{"formula": "Nb", "xc": "LDA", "volume of the conventional unit cell [Å³]": 34.02, "number of atoms in the cell": 2}
{"formula": "LaOI", "sg": "P4/nmm", "xc": "HSE06+D3", "volume of the conventional unit cell [Å³]": 148.0, "number of formula units Z": 2}
{"formula": "Mg4N", "sg": "Pm-3m", "xc": "revPBE", "unit-cell volume (5 atoms) [Å³]": 89.32}
{"formula": "RbMgCrCl6", "sg": "P312, #149", "xc": "r²SCAN+U+rVV10", "unit cell volume (9 atoms) [Å³]": 248.6}